film of cubic PbTe (111) on cubic InP (111)B, coincidence cell 2; r²SCAN+rVV10 with HSE06 band edges; valence offset (film less substrate) -0.280 eV; conduction offset (film less substrate) -1.28 eV
KAlF4 [P21/m]; r²SCAN; energy above hull 0.0 meV/atom; cohesive energy 4.98 eV/atom; density 2.89 g/cm³